Simulation summary

Crystal	Symmetry	Case	Method	Result
hexagonal Ni₈CuAu₃	P6̄m2, No. 187	-	PBEsol+DMFT	maximum dynamically screened moment of a d shell in the paramagnetic state 0.472 Bohr magnetons; max. d-shell μ_inst 1.038 Bohr magnetons; ratio of the quasiparticle effective mass to the band mass 2.827
Cr3CoPd12	P4/mmm	-	r²SCAN	E_form -0.1 eV per atom
trigonal CuScS₂	P3m1, No. 156	(101̄2) surface plane, S termination above Cu and, on the other side, S termination above Sc	r²SCAN	γ_avg 0.55 J/m^2; directionally averaged mean tensile surface stress f 0.3 N/m
orthorhombic CeIr₂B₂	Fddd, No. 70	-	r²SCAN	(ρλ)_max (worst transport axis) 24.7 ×10⁻¹⁶ Ω m²; current spin polarization -21 %